Computed values

When orthorhombic FeOBr [Pmmn, no. 59] is calculated with r²SCAN+U+rVV10, the cell volume (6 atoms) is 108.2 Å³ and the volume per atom is 18.03 Å³.
When hexagonal Ti3Au2In3 [P-62m, no. 189] is calculated with r²SCAN, the cell volume (8 atoms) is 151.8 Å³.
When tetragonal Ra3Ba2Ge3 [I4cm, no. 108] is calculated with r²SCAN, the cell volume (32 atoms) is 1285 Å³ and the volume per atom is 40.17 Å³.
When monoclinic HgPt2Se2S2 [P2/m, no. 10] is calculated with r²SCAN+rVV10, the cell volume is 158.3 Å³ and the number of formula units Z is 1.
We ran GGA-PBEsol on orthorhombic PtCu [Pmc2_1, no. 26] and found that its cell volume is 159.7 Å³ and its number of formula units Z is 6.
When rhombohedral Mn3Pt [R-3m, no. 166] is calculated with GGA-PBEsol, the cell volume (hexagonal axes, Z = 3) is 139.0 Å³.
When LaMg5Sb9Se9S11 [Cm] is calculated with r²SCAN, the cell volume is 1978 Å³ and the number of atoms in the cell is 70.
When triclinic Bi2IBr5 [P1, no. 1] is calculated with r²SCAN+D3(BJ), the cell volume is 296.9 Å³ and the number of formula units Z is 1.
We ran r²SCAN on Cs2NaInH6 [R-3m] and found that its cell volume (hexagonal axes, 60 atoms) is 1078 Å³.
When tetragonal MgIr2CoC [P4/mmm, no. 123] is calculated with MS-B86bl, the cell volume (Z = 1) is 63.44 Å³.
We ran GGA-PBE on cubic perovskite YAlO3 [Pm-3m, no. 221] and found that its cell volume (5 atoms) is 50.99 Å³.
We ran PET-OMat-S+D3(BJ) (machine-learned potential) on orthorhombic ZnGeCSe [I2_12_12_1, no. 24] and found that its cell volume is 268.5 Å³ and its number of formula units Z is 4.